DFT results

With PBE, we obtain for CuNi₃ [Pm-3m] (remark: doubtful) a magnetic moment of 1.49 μB per formula unit. With PBE, we obtain for Sc2MnSiN4 [P-6m2] (remark: another spin order may be lower) a magnetic moment per formula unit of 4.36 μB. Calculations on RbFeHfF₇ [Cmcm] with PBE+U (remark: another spin order may be lower) yield a magnetic moment of 4.0 μB per formula unit. With r2SCAN, we obtain for HfCd [P4/nmm] a net magnetic moment of 0.00 μB/formula unit. Calculations on Ba₁₂Ga₃O₄ [Im-3] with r2SCAN+rVV10 yield a total magnetic moment per formula unit of 0.00 μB. With r2SCAN+rVV10, we obtain for MnTiS₄ [C2/m] a total magnetization of 0.00 μB per formula unit. With PBEsol, we obtain for FeCo₂Pt [I-4m2] a total spin moment of 6.31 μB per formula unit. Calculations on Mn₄ScN₅ [Immm] with r2SCAN yield a net magnetic moment of 0.00 μB per formula unit. With HSE06, we obtain for Mn₅Ge₃ [Im-3m] (remark: another spin order may be lower) a total magnetization of 16.40 μB per formula unit. With PBE+U, we obtain for SrCoSiO₄ [Pnma] a net moment per formula unit of 0.00 μB. With optB86b-vdW, we obtain for GdIn₃ [Pm-3m] (remark: in its own antiferromagnetic order) a total spin moment of 0.00 μB per formula unit. Calculations on Na₂ZnGeO₄ [Pc] with r2SCAN yield a total magnetic moment of 0.00 μB per formula unit. With optB86b-vdW, we obtain for Ta₃SbS₄Cl₂ [C2/m] a total magnetic moment of 0.00 μB/formula unit. With r2SCAN, we obtain for Ti3GaN [P4/mbm] a net moment of 0.39 μB/formula unit. With HSEsol, we obtain for 1T-VSe₂ a net moment per formula unit of 1.08 μB. Calculations on Ba₇Al₄Ge₉ [Fmm2] with r2SCAN yield a magnetic moment of 0.00 μB/formula unit. Calculations on CaCd2As2 [P-3m1] with r2SCAN+rVV10 yield a total magnetization of 0.00 μB per formula unit. With HSE06, we obtain for Co₄Ni [Immm] (remark: doubtful: the cells may be in different spin or electronic states, so their differences needn't come from the stated change) a magnetic moment per formula unit of 8.42 μB. Calculations on Li₂InNiF₈ [Cmmm] with LDA (remark: another spin order may be lower) yield a magnetic moment of 1.00 μB/formula unit. With PBE, we obtain for LuTa₄B₅ [Cmcm] a total spin moment of 0.00 μB/formula unit. With HSE06, we obtain for Gd3O2F4 [I4/mmm] (remark: another spin order may be lower) a net moment per formula unit of 21.72 μB. Calculations on Bh-ordered CoPt with revTPSS yield a total magnetic moment per formula unit of 2.2 μB. With r2SCAN+U, we obtain for FeOCl [I4₁md] a net magnetic moment of 0.00 μB per formula unit. Calculations on TiClF [P6₃/mmc] with LDA (remark: another spin order may be lower) yield a total spin moment per formula unit of 0.74 μB. With PBE+U, we obtain for Ca₄EuNi₅ [P2₁/m] (remark: another spin order may be lower) a magnetic moment per formula unit of 7.04 μB. Calculations on Zr₃InN [Cmcm] with r2SCAN+rVV10 yield a net magnetic moment of 0.00 μB per formula unit. Calculations on W₃VSe₃Te₅ [P3m1] with LDA (remark: another spin order may be lower) yield a magnetic moment per formula unit of 0.77 μB. Calculations on Mg2VTaN4 [P2/m] with HSE06 (remark: another spin order may be lower) yield a total magnetic moment of 2.00 μB/formula unit. Calculations on NiFe₅ [P2/m] with LDA (remark: another spin order may be lower) yield a total magnetic moment of 13.81 μB per formula unit. With r2SCAN, we obtain for UBN₂ [P2₁/m] a net moment per formula unit of 0.00 μB. Calculations on YVFe₁₁ [Imm2] with r2SCAN yield a magnetic moment of 24.93 μB per formula unit. Calculations on CsMnVF₆ [P312] with r2SCAN (remark: another spin order may be lower) yield a total spin moment per formula unit of 7.00 μB.